Calculated properties

Rb3Cd2Cl4F3 [Imm2, orthorhombic] by r²SCAN+rVV10 -> me* (DOS) 0.47 m_e, CB effective density of states at room temperature 8.1e+18 cm^-3, energy separation to the next conduction band 1.06 eV, effective hole mass 1.7 m_e, hole density-of-states effective mass 4.0 m_e, effective density of states at the valence band edge at room temperature 2e+20 cm^-3
SrLaCuSe3 [Cmcm, orthorhombic] by r²SCAN+rVV10 -> me* (DOS) 0.82 m_e, CB effective density of states at room temperature 1.9e+19 cm^-3, energy separation to the next conduction band 0.36 eV, effective hole mass 1.5 m_e, hole density-of-states effective mass 2.3 m_e, effective density of states at the valence band edge at room temperature 8.8e+19 cm^-3
BiAlO3 [R-3, rhombohedral] by r²SCAN+rVV10 -> me* (DOS) 3.5 m_e, CB effective density of states at room temperature 1.6e+20 cm^-3, energy separation to the next conduction band 0.81 eV, effective hole mass 2.0 m_e, hole density-of-states effective mass 3.1 m_e, effective density of states at the valence band edge at room temperature 1.4e+20 cm^-3
MnFeSi2O6 [C2/c, monoclinic] by r²SCAN+U -> me* (DOS) 0.58 m_e, CB effective density of states at room temperature 1.1e+19 cm^-3, energy difference from the first conduction band to the next with the same spin 0.61 eV, effective hole mass 15 m_e, hole density-of-states effective mass 10 m_e, effective density of states at the valence band edge at room temperature 7.9e+20 cm^-3